Calculated properties

[r2SCAN+U] MgV4O10 (P-1), at 600 K: κL along a in a single 100 nm grain = 3.0 W m⁻¹ K⁻¹, phonon thermal conductivity in the b direction inside one 100 nm grain = 3.8 W m⁻¹ K⁻¹, single-grain lattice thermal conductivity κl (c axis, 100 nm grain) = 3.6 W m⁻¹ K⁻¹
[r2SCAN+rVV10] NiFe2Te2 (Ibam): electron occupation of the 3d subshell per nickel atom = 8.9, normalized first moment of the occupied Ni 3d projected density of states about EF = -2.14 eV, electron occupation of the 3d subshell per iron atom = 6.7, normalized first moment of the occupied Fe 3d projected density of states about EF = -3.24 eV, electron occupation of the 5s subshell per tellurium atom = 1.9, normalized first moment of the occupied Te 5s projected density of states about EF = -12.13 eV
[r2SCAN+rVV10] Tl2AuBr4 (P4/mmm): energy above hull (E_hull) = 45 meV atom⁻¹, cohesive energy of the solid = 2.66 eV per atom, ρ = 6.53 g cm⁻³, DFT+SOC formation energy = -0.544 eV per atom
[HSE06] Bi2CoRhO6 (P21/c): calculated bandgap = 0.5 eV
[r²SCAN] SrLaGa3O7 (Cmm2): energy above hull (E_hull) = 0.0 meV atom⁻¹, cohesive energy of the solid = 5.53 eV per atom, ρ = 5.26 g cm⁻³ [measured: SrLaGa3O7 (P-421m): density 5.25 g/cm³ (single crystal, 298 K, approximate, pink Er-doped crystal, specific gravity)]
[r2SCAN+rVV10] Ba3PtSe2 (Immm): energy above hull (E_hull) = 68 meV atom⁻¹, cohesive energy of the solid = 4.85 eV per atom, ρ = 6.10 g cm⁻³, DFT+SOC formation energy = -1.778 eV per atom
[r2SCAN+D3(BJ)] PN2F5 (P1) (remark: doubtful): cell volume per atom = 16 Å³/atom
[HSE12s] Rb2KOCl (Cmcm), (110)-oriented surface, 11.8 Å slab: calculated Eg (direct) = 1.805 eV